r2SCAN meta-GGA predicts that Pd2AgGa (P4/mmm) has a unit cell volume of 60.80 Å³ and a number of formula units Z of 1.
PET-OMat-S (machine-learned potential) predicts that Cu2HfSe3 (C2/m) has a unit cell volume (Z = 4) of 509.4 Å³.
vdW-DF-cx predicts that tetragonal diplatinum silicide has a unit cell volume (6 atoms) of 92.46 Å³.
MACE-MPA-0 (machine-learned potential) gives PbGaAlTe4 (P4/nbm) a unit cell volume (14 atoms) of 467.7 Å³.
r²SCAN+rVV10 gives V2FeBeP2 (Pccm) a unit cell volume (12 atoms) of 133.2 Å³.
Stillinger-Weber (force field) gives Zn5Se4Te (I-4m2) a unit cell volume of 479.7 Å³ and a number of formula units Z of 2.
r2SCAN meta-GGA gives B82-Zr2Al (P63/mmc) a unit cell volume (6 atoms) of 123.4 Å³.
OFR2 gives Au2Ga (Fm-3m) a unit cell volume of 220.8 Å³, a number of atoms in the cell of 12 and a volume per atom of 18.40 Å³.
r2SCAN meta-GGA predicts that CrCuAl2 (P4/mmm) has a unit cell volume (4 atoms) of 54.24 Å³ and a volume per atom of 13.56 Å³.
r2SCAN meta-GGA gives Mg2FeCl6 (Fm-3m) a unit cell volume of 788.7 Å³ and a number of atoms in the cell of 36.
r2SCAN meta-GGA predicts that La2Ni2SnSiAs2 (P4mm) has a unit cell volume of 173.5 Å³, a number of formula units Z of 1 and a volume per atom of 21.69 Å³.
r2SCAN meta-GGA gives RuAl (ruthenium aluminide) (P6_3/mmc) a unit cell volume (Z = 2) of 55.45 Å³.
r2SCAN meta-GGA predicts that ZrTiTa2Hf4Ge4 (Pmm2) has a unit cell volume of 220.9 Å³ and a number of formula units Z of 1.
optB88-vdW gives NaBrF6 (R-3m) a unit cell volume (hexagonal axes) of 365.6 Å³ and a number of formula units Z of 3.
DFT (PBEsol) gives rocksalt barium monoxide a unit cell volume (8 atoms) of 165.4 Å³ and a volume per atom of 20.68 Å³.
MACE-MPA-0 (machine-learned potential) gives La2YLuO6 (Cm) a unit cell volume (Z = 2) of 302.8 Å³.
HSE06 hybrid DFT gives ScGa2 (Cmcm) a unit cell volume (12 atoms) of 222.3 Å³.
WC predicts that BaGa2ZrO6 (P4/mmm) has a unit cell volume of 115.3 Å³, a number of formula units Z of 1 and a volume per atom of 11.53 Å³.
PET-MAD-S 1.6 (machine-learned potential) predicts that K2TiF6 (potassium fluorotitanate) (P-3m1) has a unit cell volume (9 atoms) of 129.2 Å³.
PET-MAD-S 1.6 (machine-learned potential) predicts that SrSe (strontium selenide) (R3m) has a unit cell volume (hexagonal axes) of 372.5 Å³ and a number of atoms in the cell of 12.
HSE06 hybrid DFT gives Mg3Mn2HgS6 (P3m1) (remark: not the ground state) a unit cell volume of 278.9 Å³ and a number of atoms in the cell of 12.
r²SCAN+U gives YPuO5 (C2/c) a unit cell volume (Z = 4) of 425.9 Å³.
r2SCAN meta-GGA predicts that Co2Ni (P-3m1) has a unit cell volume (Z = 2) of 63.78 Å³.
MACE-MPA-0 (machine-learned potential) predicts that Ga5N2P3 (Imm2) has a unit cell volume (20 atoms) of 336.3 Å³.
DFT (PBEsol) predicts that epsilon-titanium monoxide has a unit cell volume (Z = 3) of 60.38 Å³.
optB86b-vdW gives HfZnIn2 (P4/mmm) a unit cell volume of 78.96 Å³ and a number of formula units Z of 1.
r2SCAN meta-GGA gives Mg2IrAg (F-43m) a unit cell volume (Z = 4) of 264.2 Å³.
r2SCAN meta-GGA predicts that Rb2CoF4 (I4/mmm) has a unit cell volume (Z = 2) of 232.3 Å³.
r2SCAN meta-GGA gives Na3Sr9Rh2 (P-3m1) a unit cell volume (14 atoms) of 635.3 Å³.
DFT (PBEsol) gives BaIrH6 (R-3m) a unit cell volume (hexagonal axes) of 273.6 Å³ and a number of formula units Z of 3.
DFT (PBEsol) gives WCrO6 (Pmm2) (remark: doubtful) a unit cell volume of 106.5 Å³ and a number of formula units Z of 1.
vdW-DF2 gives Ca3ZnN2O (P4/mmm) a unit cell volume (Z = 1) of 114.4 Å³.